compound	symmetry	case	theory	remark	result	measured
tetragonal Ga1 Pt4 Y2 Zn3	P-4m2	-	r2SCAN	-	energy above hull 62 meV/atom; cohesive energy 4.71 eV/atom; states at Fermi level 0.46 per eV per atom; unenhanced Sommerfeld coefficient 10.9 mJ/(mol K²); density 11.24 g/cm³; formation energy with spin-orbit coupling -0.868 eV/atom	-
monoclinic Ca2 Mn1 O6 Ta1	P21/m	-	r2SCAN+U	-	vibrational entropy (50 K) 9 J/(mol K); vibrational entropy (100 K) 43 J/(mol K); vibrational entropy (200 K) 125 J/(mol K); vibrational entropy (298 K) 197 J/(mol K); vibrational entropy (600 K) 349 J/(mol K); vibrational entropy (1000 K) 471 J/(mol K)	-
tetragonal Ag3 Al3 Co2	P4/mmm	at 5 GPa	PBEsol+DMFT	-	electronic heat capacity coefficient γ 18.144 mJ/(mol K²)	-
tetragonal O5 V2	P42/m	-	r2SCAN+U, harmonic	-	ratio of the lowest phonon gap's upper edge to its lower (1 if there is no gap) by r2SCAN+U 1.17; zero-point energy by r2SCAN+U 78.5 meV per atom; vibrational entropy at 298 K by r2SCAN+U 124.6 J/(mol K)	O5 V2 (orthorhombic, Pmmn): standard entropy 131 J/(mol K) (298 K)
Ba3Ta2S7	I4/mmm	-	r2SCAN+rVV10	-	energy above hull 30 meV/atom; cohesive energy 5.60 eV/atom; states at Fermi level 0.20 per eV per atom; unenhanced Sommerfeld coefficient 5.8 mJ/(mol K²); density 5.66 g/cm³; formation energy with spin-orbit coupling -1.861 eV/atom	-
trigonal O2 Se1 Sm2	P-3m1	-	r2SCAN	-	vibrational entropy (50 K) 11.0 J/(mol K); vibrational entropy (100 K) 41.0 J/(mol K); vibrational entropy (200 K) 95.5 J/(mol K); vibrational entropy (298 K) 136.5 J/(mol K); vibrational entropy (600 K) 217.0 J/(mol K); vibrational entropy (1000 K) 279.5 J/(mol K)	-
cubic La1 Pd2	Fd-3m	-	PBEsol+DMFT	-	electronic heat capacity coefficient γ 1.905 mJ/(mol K²)	-
hexagonal Co1 Hf6 Se2	P-62m	+2.4% uniaxial strain along [1-100]	PBEsol+DMFT	-	electronic heat capacity coefficient γ 11.115 mJ/(mol K²)	-
tetragonal Mo1 Sb1 Si1	I4mm	-	PBEsol+DMFT	-	electronic heat capacity coefficient γ 3.675 mJ/(mol K²)	-
La4SnTe2S	Imma	-	r2SCAN+rVV10	-	energy above hull 49 meV/atom; cohesive energy 5.33 eV/atom; states at Fermi level 0.45 per eV per atom; unenhanced Sommerfeld coefficient 8.48 mJ/(mol K²); density 6.21 g/cm³; formation energy with spin-orbit coupling -1.770 eV/atom	-
cubic Ag2 In1 Nd1	Fm-3m	-	r2SCAN	-	vibrational entropy (50 K) 39.6 J/(mol K); vibrational entropy (100 K) 90.8 J/(mol K); vibrational entropy (200 K) 154.4 J/(mol K); vibrational entropy (298 K) 193.2 J/(mol K); vibrational entropy (600 K) 262.4 J/(mol K); vibrational entropy (1000 K) 313.2 J/(mol K)	-
zinc-blende MgSe	F-43m	-	r2SCAN+rVV10	-	isochoric heat capacity (50 K) 14.0 J/(mol K); isochoric heat capacity (100 K) 28.0 J/(mol K); isochoric heat capacity (200 K) 41.4 J/(mol K); isochoric heat capacity (298 K) 45.8 J/(mol K); isochoric heat capacity (600 K) 48.8 J/(mol K); isochoric heat capacity (1000 K) 49.4 J/(mol K)	MgSe (rock salt, Fm-3m): heat capacity 47.98 J/(mol K) (298 K)
LaW2N3	P4/mmm	-	PET-MAD, harmonic, at constant volume, on a structure that the potential relaxed and DFT didn't	-	harmonic heat capacity at 298 K by a learned potential 122.4 J/(mol K)	-
orthorhombic Au1 Li1 Np1 Te3	Cmcm	-	r2SCAN+rVV10	-	energy above hull 83 meV/atom; cohesive energy 3.81 eV/atom; states at Fermi level 0.34 per eV per atom; unenhanced Sommerfeld coefficient 4.86 mJ/(mol K²); density 7.90 g/cm³; formation energy with spin-orbit coupling -0.819 eV/atom	-
hexagonal Ni1 P1 Tm1	P63/mmc	-	PBEsol+DMFT at 600 K with a fixed double counting	4f levels left out	magnetic ions' share of the states at the poorer edge of the gap by DMFT, taken as 0 if there is no gap or a wide band sets it 0.00 %; electronic heat capacity coefficient by DMFT 3.3 mJ/(mol K²)	-
orthorhombic VPO4	Cmcm	-	r2SCAN+U	-	isochoric heat capacity (50 K) 7.2 J/(mol K); isochoric heat capacity (100 K) 30.0 J/(mol K); isochoric heat capacity (200 K) 70.2 J/(mol K); isochoric heat capacity (298 K) 94.8 J/(mol K); isochoric heat capacity (600 K) 129.0 J/(mol K); isochoric heat capacity (1000 K) 141.0 J/(mol K)	-
cubic B1 C4 Cu1 N4	P-43m	-	r2SCAN, harmonic, at constant volume	-	harmonic heat capacity at 298 K by r2SCAN 164 J/(mol K)	-
monoclinic Ga3 In1 N4	Cm	-	r2SCAN	-	vibrational entropy (50 K) 7.2 J/(mol K); vibrational entropy (100 K) 33.6 J/(mol K); vibrational entropy (200 K) 91.2 J/(mol K); vibrational entropy (298 K) 142.4 J/(mol K); vibrational entropy (600 K) 258.4 J/(mol K); vibrational entropy (1000 K) 354.4 J/(mol K)	-
monoclinic Ag1 Au2 Co1 In2	C2	-	PBEsol+DMFT	not the ground state	electronic heat capacity coefficient γ 20.826 mJ/(mol K²)	-
Zr2Rh3Ga9	Cmcm	-	r2SCAN	-	energy above hull 0.0 meV/atom; cohesive energy 4.47 eV/atom; states at Fermi level 0.18 per eV per atom; unenhanced Sommerfeld coefficient 5.9 mJ/(mol K²); density 8.47 g/cm³	-
NiW3B4	Cm	-	PBEsol+DMFT	-	electronic heat capacity coefficient γ 7.048 mJ/(mol K²)	-
tetragonal Ge1 Te5 Tl2	P4/mbm	-	r2SCAN+rVV10	-	energy above hull 0.0 meV/atom; cohesive energy 2.85 eV/atom; states at Fermi level 0.03 per eV per atom; unenhanced Sommerfeld coefficient 0.56 mJ/(mol K²); density 7.19 g/cm³; formation energy with spin-orbit coupling -0.154 eV/atom	density 7.34 g/cm³ (tetragonal, X-ray density)
tetragonal Ag1 Ca1 Ga2 Pt1	P4/nmm	-	r2SCAN	-	energy above hull 24 meV/atom; cohesive energy 3.92 eV/atom; states at Fermi level 0.48 per eV per atom; unenhanced Sommerfeld coefficient 5.60 mJ/(mol K²); density 8.16 g/cm³; formation energy with spin-orbit coupling -0.649 eV/atom	-
CdI2-type TiTe2	-	-	r2SCAN+rVV10	-	energy above hull 0.0 meV/atom; cohesive energy 4.14 eV/atom; states at Fermi level 0.42 per eV per atom; unenhanced Sommerfeld coefficient 2.94 mJ/(mol K²); density 6.14 g/cm³; formation energy with spin-orbit coupling -0.828 eV/atom	cohesive energy 3.84 eV per atom (heats of formation), density 6.34 g/cm³ (hexagonal), formation enthalpy -50.9 kcal/mol
orthorhombic Ni1 Pd3 V2	Pmm2	-	r2SCAN	-	energy above hull 34 meV/atom; cohesive energy 4.64 eV/atom; states at Fermi level 0.62 per eV per atom; unenhanced Sommerfeld coefficient 8.70 mJ/(mol K²); density 9.73 g/cm³	-
tetragonal Ge1 Hf2 Ni9	P4/mmm	-	PBEsol+DMFT at 600 K with a fixed double counting	-	magnetic ions' share of the states at the poorer edge of the gap by DMFT, taken as 0 if there is no gap or a wide band sets it 0.00 %; electronic heat capacity coefficient by DMFT 7 mJ/(mol K²)	-
Ti2MoPd	Fm-3m	-	PET-OMAD-S (machine-learned potential)	-	lowest optical phonon at the zone centre (negative if imaginary) 188.3 cm⁻¹; mean linear thermal expansion coefficient at 300 K 8.886 10⁻⁶/K; mean Grüneisen parameter at 300 K 1.799; heat capacity at constant pressure at 300 K 94.20 J/(mol K); entropy at 298.15 K 118.12 J/(mol K)	-
orthorhombic B4 Co5 Mg2	Pbam	-	PBEsol, quasi-harmonic to first order, at constant pressure, with the electrons' part, if any	-	heat capacity at constant pressure at 300 K by PBEsol 224 J/(mol K)	-
Ti3VC2Sn2	P3m1	-	PBEsol+DMFT	-	electronic heat capacity coefficient γ 14.288 mJ/(mol K²)	-
tetragonal Al5 Ni3 Pt2 (110) surface	P4/mmm	8.3 Å film	PBEsol+DMFT	-	electronic heat capacity coefficient γ 10.39 mJ/(mol K²)	-
La3CuGa10	Pmmm	-	r2SCAN	-	energy above hull 3 meV/atom; cohesive energy 3.76 eV/atom; states at Fermi level 0.31 per eV per atom; unenhanced Sommerfeld coefficient 10.2 mJ/(mol K²); density 6.73 g/cm³	-
orthorhombic B4 Ta2 Ti1	Immm	-	r2SCAN	-	energy above hull 15 meV/atom; cohesive energy 7.45 eV/atom; states at Fermi level 0.18 per eV per atom; unenhanced Sommerfeld coefficient 2.94 mJ/(mol K²); density 10.65 g/cm³; formation energy with spin-orbit coupling -0.970 eV/atom	-